DFT results

crystal, space group, system, functional, remark, result
Rb2GeS3, C2/m, S on Ge's site, r²SCAN+rVV10 with HSE06 band edges, -, "zero-phonon line for hole capture in charge state -1 2.15 eV; lattice reorganization energy λ (h⁺ capture, initial q = -1) 1.07 eV; mean phonon energy ħω for hole capture at q = -1 18 meV; lower bound on the HR factor for hole capture at charge -1 59.1; classical activation energy for non-radiative capture of a hole by the defect with charge -1 0.28 eV; peak photon energy emitted if hole capture by the -1 charge state is radiative 1.09 eV"
Bi2In4S9, P-3c1, "S-on-In antisite (S_In), Wyckoff position 4d (1/3, 2/3, 0.02)", r²SCAN with HSE06 band edges, further charges may be stable, ZPL energy for electron capture by the +1 charge state 1.09 eV; reorganisation energy λ for electron capture by a centre of charge +1 0.93 eV; average phonon energy for electron capture in charge state +1 16 meV; Huang–Rhys factor (lower bound) for electron capture in the +1 charge state 56.7; classical electron capture barrier for charge state +1 0.01 eV
ScTiSbO6, P-31c, O-site N (N_O), r²SCAN with HSE06 band edges, further charges may be stable, "zero-phonon line for hole capture in charge state -1 2.26 eV; lattice reorganization energy λ (h⁺ capture, initial q = -1) 1.13 eV; mean phonon energy ħω for hole capture at q = -1 60 meV; lower bound on the HR factor for hole capture at charge -1 18.8; classical activation energy for non-radiative capture of a hole by the defect with charge -1 0.29 eV; peak photon energy emitted if hole capture by the -1 charge state is radiative 1.13 eV"
BaSr2MgSi2O8, P-3m1, Sr-site Li (Li_Sr), r²SCAN with HSE06 band edges, further charges may be stable, ZPL energy for electron capture by the 0 charge state 5.33 eV; reorganisation energy λ for electron capture by a centre of charge 0 1.27 eV; average phonon energy for electron capture in charge state 0 64 meV; Huang–Rhys factor (lower bound) for electron capture in the 0 charge state 19.7; classical electron capture barrier for charge state 0 3.25 eV; emission peak energy for radiative electron capture in charge state 0 4.06 eV
InSiTe3, C2/m, "Te vacancy, site 4i at 0.25 0 0.26", r²SCAN+rVV10 with HSE06 band edges, -, ZPL energy for electron capture by the +1 charge state 0.79 eV; reorganisation energy λ for electron capture by a centre of charge +1 0.40 eV; average phonon energy for electron capture in charge state +1 19 meV; Huang–Rhys factor (lower bound) for electron capture in the +1 charge state 20.9; classical electron capture barrier for charge state +1 0.09 eV; emission peak energy for radiative electron capture in charge state +1 0.39 eV
YIn3S6, P2_1/m, "S-on-In antisite (S_In), 2e site (0.6, 0.25, 0.17)", r²SCAN with HSE06 band edges, -, ZPL energy for electron capture by the +1 charge state 1.00 eV; reorganisation energy λ for electron capture by a centre of charge +1 0.93 eV; average phonon energy for electron capture in charge state +1 15 meV; Huang–Rhys factor (lower bound) for electron capture in the +1 charge state 60.8; classical electron capture barrier for charge state +1 0.00 eV
3R-YCuO2, -, O-site F (F_O), r²SCAN with HSE06 band edges, further charges may be stable, "zero-phonon line for hole capture in charge state 0 2.49 eV; lattice reorganization energy λ (h⁺ capture, initial q = 0) 0.87 eV; mean phonon energy ħω for hole capture at q = 0 40 meV; classical activation energy for non-radiative capture of a hole by the defect with charge 0 0.77 eV; peak photon energy emitted if hole capture by the 0 charge state is radiative 1.63 eV; spectral width of the emission at T = 300 K (h⁺ capture, initial q = 0) 0.54 eV"
ordered Ga1.5Al0.5O3, R-3, "Ga-site Ho (Ho_Ga), Wyckoff site 6c, atomic coordinates 0, 0, 0.18", r²SCAN with HSE06 band edges, -, ZPL energy for electron capture by the +1 charge state 4.38 eV; reorganisation energy λ for electron capture by a centre of charge +1 1.40 eV; average phonon energy for electron capture in charge state +1 59 meV; Huang–Rhys factor (lower bound) for electron capture in the +1 charge state 23.9; classical electron capture barrier for charge state +1 1.58 eV; emission peak energy for radiative electron capture in charge state +1 2.98 eV